## double perovskite Ba2ZnUO6
r²SCAN results
energy separation to the next conduction band: 0.85 eV
effective hole mass: 1.5 m_0
density-of-states mass md* for holes: 13 m_0
effective density of states for holes at T = 300 K: 1.2e+21 per cm³
energy offset between the first and second valence bands: 0.00 eV